First-principles data

## Ti$_3$Ag$_3$Ir$_2$ in R$\bar{3}$m
PBEsol+DMFT results
electronic specific heat coefficient: 21.704 mJ/(mol K²)

## NbIrCuAl in F$\bar{4}$3m
PBEsol+DMFT results
electronic specific heat coefficient: 0.540 mJ/(mol K²)

## Zr$_3$NbSi$_2$C$_2$ in P3m1
PBEsol+DMFT results
electronic specific heat coefficient: 11.464 mJ/(mol K²)

## RhSn$_2$ in Fm$\bar{3}$m, (001) biaxial strain, ε = +1%
PBEsol+DMFT results
electronic specific heat coefficient: 2.742 mJ/(mol K²)